With r²SCAN+rVV10 shifted to the HSE06 gap, we obtain for Cs(O2)4 in Immm, #71 a computed absorption onset relative to the band gap of 0.11 eV, an energy at which direct absorption first reaches 10 per micrometre of 1.78 eV and a limiting efficiency of a 0.5-micrometre-thick solar cell based on the direct absorption spectrum of 27.0 %.
Calculations on the amorphous Hf0.8Si0.2O1.45N0.36/4H-SiC heterojunction with dielectric-dependent PBE0 (remark: a learned potential made the glass) yield a computed forbidden gap width of the dielectric of 5.290 eV.
Calculations on Na3BiCl6 in R-3, #148 with r²SCAN+rVV10 yield an energy above the convex hull of 20 meV/atom, a cohesive energy E_c of 3.14 eV per atom, a ρ of 3.05 g cm⁻³ and a SOC-corrected formation energy of -1.716 eV per atom.
With PBEsol, we obtain for Ag3Mn3VSe8 in R-3m, #166 an atomic volume of 19.8 Å³/atom.